r2SCAN run on RhGaPdO6 (space group P42nm) finished: antiferromagnetic-to-paramagnetic transition temperature = 69 K, magnetic transition temperature (MFA) = 104 K, Weiss temperature = -148 K, spin-wave bandwidth = 34 meV, max. magnon speed = 18 km/s, lowest magnon velocity = 8.4 km/s